First-principles data

CrO₃ in No. 40 by r2SCAN and r2SCAN+rVV10 → highest polar longitudinal frequency 1106 cm-1